Simulation summary

r2SCAN shifted to the HSE06 gap predicts that BiAlO₃ (space group C2/c) has a long-wavelength index of refraction of 2.33, a high-frequency dielectric constant of 5.42, an index of refraction n for 589 nm light of 2.41, a double refraction at long wavelengths of 0.036, an optical anisotropy Δn (589 nm) of 0.045 and an Abbe number of 21. DFT (PBEsol) gives a Hf₅MoRu₄(101) slab (space group P4/mmm) (6.3 Å thick film) a density of states within about 0.2 eV of the Fermi energy of 0.693 states/eV per atom. HSE03 gives a Ta₂MoSi₂(100) slab (space group P4/mbm) (13.1 Å thick film) (remark: doubtful: it includes the strain energy of another functional's geometry) a surface energy σ of 2.57 J/m^2. r2SCAN meta-GGA predicts that YNi₅P₂ (space group Immm) has a rigidity modulus of 77.7 GPa, a Young modulus of 203 GPa, a Poisson's ratio σ of 0.31, a ρ of 7.24 g cm⁻³ and a bulk modulus of elasticity of 176 GPa. r2SCAN meta-GGA predicts that BaPdSi (space group P2₁3) has a vibrational free energy F_vib at T = 50 K of 28 meV per atom, a vibrational free energy F_vib at T = 100 K of 23 meV per atom, a vibrational free energy F_vib at T = 200 K of 0.0 meV per atom, a vibrational free energy F_vib at T = 298 K of -34 meV per atom, a vibrational free energy F_vib at T = 600 K of -180 meV per atom and a vibrational free energy F_vib at T = 1000 K of -433 meV per atom. r2SCAN meta-GGA gives LaYRuCu (space group F4̄3m) (remark: metallic, and in good metals electrons carry most of the heat) a K/G of 3.44, a longitudinal sound velocity v_L of 3.97 km s⁻¹, a v_t of 1.82 km s⁻¹, a v_m of 2.05 km s⁻¹, a Debye temperature (Θ_D) of 219 K and a minimal lattice thermal conductivity (k_min) of 0.55 W/mK. r2SCAN meta-GGA predicts that LaTbS₃ (space group Pnma) (remark: 4f levels left out) has a calculated E_gap of 1.18 eV. r2SCAN+rVV10 predicts that a Mo(111) contact to single-layer InSe (remark: the sheet didn't stay whole) has a W_ad (unrelaxed) of 4.279 J/m^2, an interlayer spacing at the contact of 1.285 Å, a work function Φ of the contact of 4.117 eV and a vacuum level (VL) shift due to the added sheet of 1.097 eV. HISS+SOC predicts that Ag₂HgSnS₂Se₂ (space group Fmm2) has a calculated E_gap of 1.06 eV. Boltzmann equation in r2SCAN gives Cs₅SiBiAs₂ (space group Pnma) a fractional contribution of intermode tunnelling to κ_ph at T = 300 K from the phonon Boltzmann equation in r2SCAN of 53.81 %, an anisotropy factor κ_lat(max)/κ_lat(min) at T = 300 K from the BTE with the r2SCAN meta-GGA of 1.65, a lowest principal lattice thermal conductivity at 300 K from the phonon Boltzmann equation with r2SCAN force constants of 0.17 W/mK, an average relative linewidth ⟨Γ/ω⟩ at 300 K from the r2SCAN phonon Boltzmann equation of 6.54 % and an average κ_L (r2SCAN, 300 K) of 0.22 W/mK. r2SCAN+rVV10 gives W₂TiTe₆ (space group P6̄m2) an average volume per atom of 27.3 Å3/atom. PET-OMAD-S (machine-learned potential) gives GaAl₅Sb₅As (space group Cm) a softest optical mode frequency at q = 0 (negative if unstable) of 49.17 cm-1. r2SCAN meta-GGA gives Rh2Ir7Pt (space group P-1) a Fermi-level density of states of 1.03 per eV per atom. the Bethe-Salpeter equation for an X-ray absorption spectrum (on r2SCAN's bands) gives MgGa₂SnN₄ (space group I4̄2m) a BSE absorption cross-section at the first N K-edge peak of 2.11 Mb. r2SCAN meta-GGA gives Ni₂Pt₇ (space group P3̄1m) a bulk modulus B of 247 GPa. r2SCAN meta-GGA gives Sc2PtCuGa4 (space group Amm2) a plasma frequency ω_p of 3.37 eV, an rms band velocity at the Fermi level of 4.82 ×10⁵ m/s, a ρλ of 23.8 ×10⁻¹⁶ Ω m², a minimum plasma frequency of 2.35 eV, a largest intraband plasma frequency of 3.94 eV and a resistivity–mean free path product along the best axis of 17.7 ×10⁻¹⁶ Ω m². HSE06 hybrid DFT gives BaEuAg2As2 (space group P-3m1) a calculated minimum direct band gap of 0.32 eV. HISS predicts that CoAl₄ (space group R3̄m) (remark: doubtful: the run may have ended in a false, metastable or unconverged electronic or spin state) has a softest optical mode frequency at q = 0 (negative if unstable) of 81.41 cm-1. r2SCAN meta-GGA predicts that Mg₅TiPd₆ (space group Cmmm) has a rigidity modulus of 29.4 GPa, a Young modulus of 81.0 GPa, a Poisson's ratio σ of 0.38, a ρ of 7.11 g cm⁻³, a bulk modulus of elasticity of 110 GPa and a Ranganathan–Ostoja-Starzewski anisotropy index of 6.2. r2SCAN+rVV10 predicts that Fr₅USe₅ (space group C2/m) has a ⟨q_Bader⟩(Fr) of 0.76 e, a ⟨q_Bader⟩(U) of 2.04 e and a ⟨q_Bader⟩(Se) of -1.17 e. r2SCAN meta-GGA predicts that MoRhP (space group Pnma) has an average volume per atom of 13.6 Å3/atom. LAK predicts that Na4H2ClBr (space group P2/m) (at 6 GPa) has an average volume per atom of 16.2 Å3/atom. r2SCAN meta-GGA gives V₂Cu₃Ga₈ (space group I4̄3d) a Fermi-level density of states of 0.22 per eV per atom. r2SCAN+rVV10 predicts that TeOF₂ (space group P2₁) has a C46 of -5.7 GPa.